{"compound": "Ge2SiTi3Zr3", "space_group": "P-62m, no. 189", "method": "DFT-r2SCAN", "field gradient Vzz (Zr) [×10²¹ V/m²]": -3.24, "field gradient's asymmetry (Zr)": 0.52, "quadrupole coupling size (Zr) [MHz]": 13.8, "highest NQR line (Zr) [MHz]": 3.94, "field gradient Vzz (Ti) [×10²¹ V/m²]": 2.02, "field gradient's asymmetry (Ti)": 0.81}
{"compound": "AsCuTe2", "space_group": "Pnma, no. 62", "method": "r2SCAN+rVV10", "field gradient Vzz (As) [×10²¹ V/m²]": -11.5, "field gradient's asymmetry (As)": 0.11, "quadrupole coupling size (As) [MHz]": 86.8, "highest NQR line (As) [MHz]": 43.5, "field gradient Vzz (Cu) [×10²¹ V/m²]": -0.69, "field gradient's asymmetry (Cu)": 0.40}
{"compound": "Mg2Si2Y", "space_group": "I4/mmm, no. 139", "method": "DFT-r2SCAN", "field gradient Vzz (Si) [×10²¹ V/m²]": 2.24, "field gradient's asymmetry (Si)": 0.00}
{"compound": "Sr2NiPt", "space_group": "R3m", "method": "r2SCAN+rVV10", "field gradient Vzz (Ni) [×10²¹ V/m²]": -4.19, "field gradient's asymmetry (Ni)": 0.00, "quadrupole coupling size (Ni) [MHz]": 16.4, "highest NQR line (Ni) [MHz]": 8.20}
{"compound": "IrPY", "space_group": "P2_13, no. 198", "method": "DFT-r2SCAN", "field gradient Vzz (Y) [×10²¹ V/m²]": 2.98, "field gradient's asymmetry (Y)": 0.00, "field gradient's asymmetry (P)": 0.00}
{"compound": "FePd3Pt2", "space_group": "P21/m", "method": "DFT-r2SCAN", "field gradient Vzz (Fe) [×10²¹ V/m²]": 2.15, "field gradient's asymmetry (Fe)": 0.24}
{"compound": "Cs2AgAlAs2", "space_group": "Ibam", "method": "r2SCAN+rVV10", "field gradient Vzz (Al) [×10²¹ V/m²]": 0.53, "field gradient's asymmetry (Al)": 0.60, "quadrupole coupling size (Al) [MHz]": 1.87, "highest NQR line (Al) [MHz]": 0.528, "field gradient Vzz (As) [×10²¹ V/m²]": -2.50, "field gradient's asymmetry (As)": 0.27}
{"compound": "AsSiY2", "space_group": "Cmcm, no. 63", "method": "DFT-r2SCAN", "field gradient Vzz (Si) [×10²¹ V/m²]": -4.01, "field gradient's asymmetry (Si)": 0.22, "field gradient Vzz (As) [×10²¹ V/m²]": -2.01, "field gradient's asymmetry (As)": 0.57, "quadrupole coupling size (As) [MHz]": 15.1, "highest NQR line (As) [MHz]": 7.97}
{"compound": "Hf2Rh3Ga", "space_group": "P-3m1", "method": "DFT-r2SCAN", "field gradient Vzz (Ga) [×10²¹ V/m²]": -0.43, "field gradient's asymmetry (Ga)": 0.00, "quadrupole coupling size (Ga) [MHz]": 1.79, "highest NQR line (Ga) [MHz]": 0.893}
{"compound": "AgBiF6Ni", "space_group": "P-31c, no. 163", "method": "r2SCAN+U", "field gradient Vzz (Ag) [×10²¹ V/m²]": 2.96, "field gradient's asymmetry (Ag)": 0.00, "field gradient Vzz (Bi) [×10²¹ V/m²]": 20.1, "field gradient's asymmetry (Bi)": 0.00, "quadrupole coupling size (Bi) [MHz]": 205, "highest NQR line (Bi) [MHz]": 34.2}
{"compound": "FeHf5Zn4", "space_group": "P4/mmm, no. 123", "method": "DFT-r2SCAN", "field gradient Vzz (Fe) [×10²¹ V/m²]": -0.42, "field gradient's asymmetry (Fe)": 0.00}
{"compound": "Ag4Ca2F9", "space_group": "C2/c, no. 15", "method": "DFT-r2SCAN", "field gradient Vzz (Ca) [×10²¹ V/m²]": -1.57, "field gradient's asymmetry (Ca)": 0.73, "quadrupole coupling size (Ca) [MHz]": 1.55, "highest NQR line (Ca) [MHz]": 0.314}